Calculated properties

According to r²SCAN+U, Li3Mg2MoO6 [C2/m] has a Mo 4d orbital occupancy per atom of 3.5, a centroid of the occupied Mo 4d PDOS (E_VBM = 0) of -4.92 eV, an O 2p orbital occupancy per atom of 5.2 and a centroid of the occupied O 2p PDOS (E_VBM = 0) of -3.44 eV.

At the r²SCAN level, Y2Fe2Rh2IrB4 [Fmmm] shows an Ir 5d orbital occupancy per atom of 7.8, an occupied Ir 5d band center relative to the Fermi level of -3.94 eV, a B 2p orbital occupancy per atom of 2.6 and an occupied B 2p band center relative to the Fermi level of -4.24 eV.

At the r²SCAN+rVV10 level, C15H15N3O5 [P-1] shows a C 2p orbital occupancy per atom of 2.6, a centroid of the occupied C 2p PDOS (E_VBM = 0) of -4.87 eV, a H 1s orbital occupancy per atom of 0.6, a centroid of the occupied H 1s PDOS (E_VBM = 0) of -5.61 eV, an O 2p orbital occupancy per atom of 4.6 and a centroid of the occupied O 2p PDOS (E_VBM = 0) of -3.28 eV.

According to r²SCAN+rVV10, RhPtSb6 [C2/m] has a Sb 5p orbital occupancy per atom of 3.2 and an occupied Sb 5p band center relative to the Fermi level of -3.94 eV.

According to r²SCAN, RuIr6Cu [P4/mmm] has a Ru 4d orbital occupancy per atom of 7.1, an occupied Ru 4d band center relative to the Fermi level of -3.62 eV, an Ir 5d orbital occupancy per atom of 7.9, an occupied Ir 5d band center relative to the Fermi level of -3.66 eV, a Cu 3d orbital occupancy per atom of 9.6 and an occupied Cu 3d band center relative to the Fermi level of -3.01 eV.

At the r²SCAN level, double perovskite Ba2SmSbO6 shows a Ba 5p orbital occupancy per atom of 5.9, a centroid of the occupied Ba 5p PDOS (E_VBM = 0) of -10.85 eV, a Sm 5d orbital occupancy per atom of 1.5, a centroid of the occupied Sm 5d PDOS (E_VBM = 0) of -2.40 eV, a Sb 5s orbital occupancy per atom of 0.7 and a centroid of the occupied Sb 5s PDOS (E_VBM = 0) of -7.09 eV.

According to r²SCAN, ScCrP [P-62m] has a Sc 3d orbital occupancy per atom of 2.0, an occupied Sc 3d band center relative to the Fermi level of -2.66 eV, a Cr 3d orbital occupancy per atom of 5.2, an occupied Cr 3d band center relative to the Fermi level of -2.27 eV, a P 3p orbital occupancy per atom of 3.9 and an occupied P 3p band center relative to the Fermi level of -4.51 eV.

According to r²SCAN, Nb3Mo3B4 [Amm2] has a Nb 4d orbital occupancy per atom of 4.1, an occupied Nb 4d band center relative to the Fermi level of -3.38 eV, a Mo 4d orbital occupancy per atom of 5.1, an occupied Mo 4d band center relative to the Fermi level of -3.17 eV, a B 2p orbital occupancy per atom of 2.5 and an occupied B 2p band center relative to the Fermi level of -4.07 eV.